Simulation summary

Q: What does r²SCAN give for V2NiCuO7 (space group Cc)?
A: The unit cell volume is 578.5 Å³, the number of atoms in the cell is 44 and the volume per atom is 13.15 Å³.

Q: What does PET-OMat-S (machine-learned potential) give for PtNi7Ba4P12 (space group P-1)?
A: The cell volume (24 atoms) is 491.7 Å³.

Q: What does PET-MAD-S 1.6+D3(BJ) (machine-learned potential) give for NaCl-type LiH?
A: The volume of the unit cell is 61.13 Å³ and the number of atoms in the cell is 8.

Task: estimate the MACE-MPA-0+D3(BJ) (machine-learned potential) result for Mo3WSeS7 (space group Cm).
Answer: conventional cell volume 434.4 Å³ and number of formula units Z 2

Q: What does PBEsol give for K2Fr2Br3Cl (space group Pm)?
A: The unit cell volume is 323.8 Å³ and the number of formula units Z is 1.

Task: estimate the r²SCAN result for BaZr6Nb2Sb4S24 (space group P-31m).
Answer: cell volume V 1093 Å³ and number of atoms in the cell 37

Q: What does HSE06 give for Au3Ta2 (space group P4/nmm)?
A: The conventional cell volume (10 atoms) is 173.6 Å³.

Task: estimate the r2SCAN+rVV10 result for LiHCO3·H2O (space group P-1).
Answer: volume of the unit cell 167.2 Å³, number of atoms in the cell 18 and volume per atom 9.290 Å³

Q: What does r²SCAN give for InCaN (space group P4/nmm)?
A: The volume of the conventional unit cell is 109.6 Å³ and the number of atoms in the cell is 6.

Task: estimate the HSE06 result for Ca2SbAu (space group I4/mmm).
Answer: unit cell volume 212.3 Å³ and number of formula units Z 2

Q: What does r2SCAN+rVV10 give for Re2CuO8 (space group C2/m)?
A: The volume of the unit cell (22 atoms) is 321.0 Å³ and the volume per atom is 14.59 Å³.

Q: What does r2SCAN+rVV10 give for 2H-WSe2 (space group P63/mmc)?
A: The volume of the unit cell is 124.1 Å³, the number of atoms in the cell is 6 and the volume per atom is 20.68 Å³.